Q: What does r2SCAN give for Cu3Ge [No. 194] (spin-orbit: if heavy)?
A: The r2SCAN electron-phonon resistivity at 300 K in the lowest-resistivity direction, including any SOC correction is 6.86 micro-ohm cm, the ratio of worst-direction to best-direction resistivity in r2SCAN, after any SOC correction is 1.18, the electrical resistivity due to phonon scattering at 77 K in the Ziman approximation, using r2SCAN with any correction for spin-orbit interaction is 1.29 micro-ohm cm, the d ln ρ_e-ph/dT at T = 300 K (r2SCAN, SOC-corrected where applicable) is 0.356 % per K, the electron transport relaxation time τ_tr at 300 K (Drude model, r2SCAN, incl. any SOC correction) is 13.0 fs and the r2SCAN plasma energy including any spin-orbit correction is 7.01 eV.